Calculated properties

Compound	Space group	Theory	Result
CaLaPtZn intermetallic	Amm2	r2SCAN	shear modulus 21.5 GPa; elastic modulus 57.4 GPa; lateral contraction ratio ν 0.33; volumetric mass density 7.20 g/cm³; bulk modulus of elasticity 56.2 GPa; universal elastic anisotropy index 0.49
Sc7NBr12	R-3	r²SCAN+rVV10	shear modulus 23.7 GPa; elastic modulus 57.0 GPa; lateral contraction ratio ν 0.20; volumetric mass density 4.40 g/cm³; bulk modulus of elasticity 32.0 GPa; universal elastic anisotropy index 0.01
K4UO2(PO4)2	P42/nmc	r2SCAN	shear modulus 27 GPa; elastic modulus 69 GPa
Sc2RhIn intermetallic	Fm-3m	r2SCAN	shear modulus 31 GPa; elastic modulus 85 GPa
Ba3RhAu intermetallic	P2_1/m	r2SCAN	shear modulus 8.0 GPa; elastic modulus 20.9 GPa; lateral contraction ratio ν 0.31; volumetric mass density 6.43 g/cm³; bulk modulus of elasticity 16.4 GPa; universal elastic anisotropy index 2.3
yttrium bismuth sulfide (Y3Bi2S)	P-3m1	r²SCAN+rVV10	shear modulus 42.9 GPa; elastic modulus 107 GPa; lateral contraction ratio ν 0.25; volumetric mass density 7.22 g/cm³; bulk modulus of elasticity 69.9 GPa; universal elastic anisotropy index 1.0
indium tantalum niobium sulfide (In2Ta2NbS6)	R32	r2SCAN	shear modulus 25.8 GPa; elastic modulus 61.2 GPa; lateral contraction ratio ν 0.19; volumetric mass density 5.89 g/cm³; bulk modulus of elasticity 18.7 GPa; universal elastic anisotropy index 6.0
YMgPd2Ga2	P-3m1	r2SCAN	shear modulus 33.5 GPa; elastic modulus 90.2 GPa; lateral contraction ratio ν 0.35; volumetric mass density 7.04 g/cm³; bulk modulus of elasticity 93.7 GPa; universal elastic anisotropy index 1.4
Ag2GeTe3	Cc	r²SCAN+rVV10	shear modulus 12.0 GPa; elastic modulus 32.3 GPa; lateral contraction ratio ν 0.35; volumetric mass density 6.09 g/cm³; bulk modulus of elasticity 32.7 GPa; universal elastic anisotropy index 2.6
Mg2Cd2Te3Se	Cm	r²SCAN+rVV10	shear modulus 14 GPa; elastic modulus 38 GPa
Zr5AgIn4 intermetallic	P4/mmm	r2SCAN	shear modulus 51.5 GPa; elastic modulus 132 GPa; lateral contraction ratio ν 0.28; volumetric mass density 7.91 g/cm³; bulk modulus of elasticity 102 GPa; universal elastic anisotropy index 0.66
Sr2NiRuGa6 intermetallic	C2/m	r2SCAN	shear modulus 37.9 GPa; elastic modulus 98.2 GPa; lateral contraction ratio ν 0.30; volumetric mass density 6.13 g/cm³; bulk modulus of elasticity 79.3 GPa; universal elastic anisotropy index 3.4
BaCoP2O7	P-1	r²SCAN+U	shear modulus 32.5 GPa; elastic modulus 82.8 GPa; lateral contraction ratio ν 0.27; volumetric mass density 4.26 g/cm³; bulk modulus of elasticity 54.2 GPa; universal elastic anisotropy index 1.3
CaIrSn2	Cmcm	r2SCAN	shear modulus 43 GPa; elastic modulus 111 GPa
Sc3ZrAu4 intermetallic	R-3m	r2SCAN	shear modulus 32.7 GPa; elastic modulus 89.9 GPa; lateral contraction ratio ν 0.38; volumetric mass density 10.8 g/cm³; bulk modulus of elasticity 120 GPa; universal elastic anisotropy index 0.64
potassium sodium oxide (KNaO)	P4/nmm	r2SCAN	shear modulus 19.1 GPa; elastic modulus 49.9 GPa; lateral contraction ratio ν 0.30; volumetric mass density 2.67 g/cm³; bulk modulus of elasticity 42.3 GPa; universal elastic anisotropy index 0.66
yttrium scandium aluminum sulfide (Y2ScAlS6)	R3	r2SCAN	shear modulus 31.9 GPa; elastic modulus 84.3 GPa; lateral contraction ratio ν 0.32; volumetric mass density 3.36 g/cm³; bulk modulus of elasticity 77.1 GPa; universal elastic anisotropy index 0.20
SrAl2P2	P63/mmc	r2SCAN	shear modulus 49.2 GPa; elastic modulus 119 GPa; lateral contraction ratio ν 0.21; volumetric mass density 2.96 g/cm³; bulk modulus of elasticity 69.1 GPa; universal elastic anisotropy index 0.02